Simulation summary

r²SCAN run on Al₃Te₂Se₂ (space group C2/m, monoclinic), ε_biax = -0.75% in the (100) plane finished: atomic volume = 23.4 A^3/atom
vdW-DF-cx run on CaB3O3(OH)5·4H2O (space group P21/c) (remark: it relaxed far from the starting structure) finished: lattice parameter a = 8.208 Å, lattice parameter b = 11.526 Å, c lattice constant = 10.909 Å, ∠(a, c) = 113.16 degrees
r²SCAN+rVV10 run on IrCuN₄ (space group Cmmm, orthorhombic) finished: atomic volume = 10.1 A^3/atom
r²SCAN + spin-orbit coupling run on MgHf2O5 (space group Cmcm), holes finished: S at carrier concentration 1e+18 cm⁻³ and T = 300 K = 626 μV K⁻¹, S at carrier concentration 1e+19 cm⁻³ and T = 300 K = 428 μV K⁻¹, S at carrier concentration 1e+20 cm⁻³ and T = 300 K = 235 μV K⁻¹, S at carrier concentration 1e+21 cm⁻³ and T = 300 K = 80 μV K⁻¹
SevenNet-0 (machine-learned potential) run on Mg3LuSc2N3O3 (space group C2/m) finished: Hill-averaged shear modulus GH = 88.09 GPa, E_VRH = 224.0 GPa, polycrystalline Poisson's ratio ν (Hill average) = 0.272, longitudinal sound velocity vl (polycrystalline) = 7.330 km/s, polycrystalline shear wave velocity = 4.104 km/s, Debye temperature from elastic wave velocities = 605.7 K
r²SCAN+U run on Ni₃Cr₂Sb(PO₄)₆ (space group R3, rhombohedral) finished: μ0M = 0.30 T, Fermi-level spin polarization = 99 %
r²SCAN run on Sr2IrPd3Ge4 (space group P-4m2) finished: DOS at EF with SOC = 0.45 per eV per atom
GGA-PBEsol run on Ti₃Fe (space group Immm, orthorhombic) (remark: without LO-TO splitting) finished: top zone-centre optical mode = 297 cm⁻¹
r²SCAN run on SrHf₂S₄ (space group Cmcm, orthorhombic) finished: n(Hf 5d) per atom summed over filled states = 2.9, n(S 3p) per atom summed over filled states = 4.8, band center ε_3p − EF of occupied S states = -4.93 eV
r²SCAN run on SrCu₂Al₂ (space group I4/mmm, tetragonal) finished: electronic DOS at the Fermi energy = 0.49 per eV per atom
PBE0 run on beta-Ga₂O₃ (space group C2/m, monoclinic), Sn dopant on a Ga site adjacent to an O self-interstitial finished: binding energy of the complex (positive if bound) for Sn_Ga (q = +1) + Oᵢ (q = +1) ⇌ (Sn_Ga–Oᵢ) (q = +2) = -0.45 eV, binding energy of the complex (positive if bound) for Sn_Ga (q = +1) + Oᵢ (q = -2) ⇌ (Sn_Ga–Oᵢ) (q = -1) = 1.23 eV
r²SCAN+rVV10 run on sphalerite-type CdSe, temperature: 300 finished: c-axis lattice thermal conductivity at 300 K from the Boltzmann transport equation with r2SCAN = 7.08 W/m-K; vs measured: CdSe (hexagonal, point group 6mm, P63mc): thermal conductivity = 6.9 W/(m K) (single crystal, along c, 293 K)